Calculated properties

formula, symmetry, case, method, remark, result
cubic scandium oxide, -, (F_O–F_O) defect complex, hybrid DFT (HSE06), -, "pair binding energy ((F_O–F_O)^{2+} formed from F_O^{+} + F_O^{+}, energy cost of separating the pair) -0.24 eV; pair binding energy ((F_O–F_O)^{0} formed from F_O^{0} + F_O^{0}, energy cost of separating the pair) 0.30 eV; pair binding energy ((F_O–F_O)^{-} formed from F_O^{-} + F_O^{0}, energy cost of separating the pair) 0.29 eV; pair binding energy ((F_O–F_O)^{2-} formed from F_O^{-} + F_O^{-}, energy cost of separating the pair) 0.02 eV"
cubic aluminum arsenide, -, (Te_As–C_As) defect complex, DFT (r2SCAN), -, "pair binding energy ((C_As–Te_As)^{0} formed from C_As^{-} + Te_As^{+}, energy cost of separating the pair) 0.42 eV"
2H-WS2, P63/mmc, N on S's site next to Nb on W's site, DFT (r2SCAN), -, "pair binding energy ((N_S–Nb_W)^{-} formed from N_S^{0} + Nb_W^{-}, energy cost of separating the pair) -0.09 eV; pair binding energy ((N_S–Nb_W)^{2-} formed from N_S^{-} + Nb_W^{-}, energy cost of separating the pair) -0.59 eV"
magnesium oxide, Fm-3m, (Vac_Mg–Na_Mg) defect complex, hybrid DFT (HSE06), -, "pair binding energy (Fermi energy at the valence band edge, energy cost of separating the pair) 0.74 eV; pair binding energy (Fermi energy at mid-gap, energy cost of separating the pair) -0.88 eV; pair binding energy (Fermi energy at the conduction band edge, energy cost of separating the pair) -0.88 eV; pair binding energy (neutral defects, energy cost of separating the pair) 0.80 eV"
monoclinic gallium oxide, -, (Zr_Ga–C_O) defect complex, hybrid DFT (HSE06), -, "pair binding energy ((C_O–Zr_Ga)^{+} formed from C_O^{0} + Zr_Ga^{+}, energy cost of separating the pair) -0.44 eV; pair binding energy ((C_O–Zr_Ga)^{-} formed from C_O^{2-} + Zr_Ga^{+}, energy cost of separating the pair) 0.71 eV"
α-quartz germanium dioxide, -, (N_O–N_O) defect complex, hybrid DFT (HSE06), the host may rearrange around N_O–N_O(+2), "pair binding energy ((N_O–N_O)^{2+} formed from N_O^{+} + N_O^{+}, energy cost of separating the pair) 3.16 eV"
A-lanthanum oxide, -, (Hf_La–Al_La) defect complex, hybrid DFT (HSE06), -, "pair binding energy ((Al_La–Hf_La)^{+} formed from Al_La^{0} + Hf_La^{+}, energy cost of separating the pair) 0.34 eV"
HZO, Pc, "(Sr_Hf–Sr_Hf) defect complex, atomically ordered alloy", hybrid DFT (HSE06), Sr_Hf–Sr_Hf(-4) can rearrange into a lower defect, "pair binding energy ((Sr_Hf–Sr_Hf)^{4-} formed from Sr_Hf^{2-} + Sr_Hf^{2-}, energy cost of separating the pair) -0.70 eV"
wurtzite gallium nitride, -, (Li_Ga–Ca_Ga) defect complex, DFT (r2SCAN), -, "pair binding energy ((Ca_Ga–Li_Ga)^{2-} formed from Ca_Ga^{-} + Li_Ga^{-}, energy cost of separating the pair) 0.04 eV; pair binding energy ((Ca_Ga–Li_Ga)^{3-} formed from Ca_Ga^{-} + Li_Ga^{2-}, energy cost of separating the pair) -0.92 eV"
monoclinic zirconia, P21/c, (F_i–N_O) defect complex, hybrid DFT (HSE06), N_O–F_i(+3) can rearrange into a lower defect; the host may rearrange around N_O–F_i(+3); N_O–F_i can rearrange into a lower defect; F_i can rearrange into a lower defect, "pair binding energy ((N_O–F_i)^{3+} formed from N_O^{4+} + F_i^{-}, energy cost of separating the pair) 2.26 eV"
zinc-blende gallium antimonide, -, (Vac_Sb–Ga_Sb) defect complex, hybrid DFT (HSE06), Ga_Sb–v_Sb(0) may not be converged; Ga_Sb–v_Sb can rearrange into a lower defect; Ga_Sb(0) may not be converged; v_Sb can rearrange into a lower defect, "pair binding energy (Fermi energy at the valence band edge, energy cost of separating the pair) 0.42 eV; pair binding energy (neutral defects, energy cost of separating the pair) 0.93 eV"
HfSiO4, I41/amd, P on Si's site next to P on Si's site, DFT (r2SCAN), -, "pair binding energy ((P_Si–P_Si)^{2+} formed from P_Si^{+} + P_Si^{+}, energy cost of separating the pair) -0.26 eV; pair binding energy ((P_Si–P_Si)^{0} formed from P_Si^{-} + P_Si^{+}, energy cost of separating the pair) 0.28 eV; pair binding energy ((P_Si–P_Si)^{2-} formed from P_Si^{-} + P_Si^{-}, energy cost of separating the pair) -0.27 eV"
sapphire (alumina), -, (Cu_i–La_Al) defect complex, hybrid DFT (HSE06), -, "pair binding energy (Fermi energy at mid-gap, energy cost of separating the pair) 0.33 eV; pair binding energy (neutral defects, energy cost of separating the pair) 0.73 eV"
4H-silicon carbide, P63mc, (P_Si–C_Si) defect complex, hybrid DFT (HSE06), -, "pair binding energy (Fermi energy at the valence band edge, energy cost of separating the pair) -0.01 eV; pair binding energy (Fermi energy at mid-gap, energy cost of separating the pair) -0.01 eV; pair binding energy (Fermi energy at the conduction band edge, energy cost of separating the pair) 0.33 eV; pair binding energy (neutral defects, energy cost of separating the pair) 0.13 eV"
wurtzite aluminum nitride, P63mc, (Mg_Al–Hf_Al) defect complex, hybrid DFT (HSE06), -, "pair binding energy (Fermi energy at the valence band edge, energy cost of separating the pair) 0.17 eV; pair binding energy (Fermi energy at mid-gap, energy cost of separating the pair) 0.62 eV; pair binding energy (Fermi energy at the conduction band edge, energy cost of separating the pair) 0.04 eV; pair binding energy (neutral defects, energy cost of separating the pair) 4.88 eV"
CuAu-I ordered GaInAs2, -, "(Vac_Ga–Si_In) defect complex, atomically ordered alloy", hybrid DFT (HSE06), Si_In–v_Ga(0) may not be converged; Si_In–v_Ga can rearrange into a lower defect; v_Ga can rearrange into a lower defect, "pair binding energy ((Si_In–Vac_Ga)^{0} formed from Si_In^{+} + Vac_Ga^{-}, energy cost of separating the pair) 0.41 eV"